Calculated properties

| Formula | Symmetry | Case | Method | Result |
|---|---|---|---|---|
| Sr4CdO5 | No. 139 | - | r²SCAN+D4 | lowest optical phonon frequency at Γ (imaginary shown as negative) -50.45 cm-1; ⟨ε∞⟩ 3.940; direction-averaged n(0) 1.985; birefringence (ne − no) -0.007 |
| WAlO4 | No. 65 | under biaxial strain of +2% in the (001) plane | PBEsol | lowest optical phonon frequency at Γ (imaginary shown as negative) 172.2 cm-1 |